Calculated properties

Formula  Space group  Theory  Conventional cell volume (Z = 1) [Å³]
trigonal thallium bismuth ditelluride (TlBiTe$_2$)  P-3m1  r2SCAN+rVV10  141.2